Na3ScCr2O6 in C2/m by hybrid DFT (HSE06) => calculated band gap 5.13 eV
(010)-oriented ordered Cd0.8Hg0.2S0.8Se0.2 surface in Imm2, 4.2 Å thick by DFT (r2SCAN) => calculated band gap 1.98 eV
LaMgCu2Si2 in P-3m1 by DFT (r2SCAN) => calculated band gap 0.00 eV
ZnS in Pa-3 by hybrid DFT (HSE06) => calculated band gap 2.37 eV; vs lab value: ZnS (sphalerite, F-43m): band gap 3.6 eV (at Γ)
spinel MgFe2O4 by GW (G0W0@r2SCAN) => calculated band gap 2.59 eV
NaCuSnS3 in P21/m by hybrid DFT (HSE06) => calculated band gap 0.87 eV
WMoTaC3 in P-6 by hybrid DFT (HSE06) => calculated band gap 0.00 eV
NbVO5 in P4/nmm, +2% [001] uniaxial strain by DD-PBE0 => calculated band gap 3.25 eV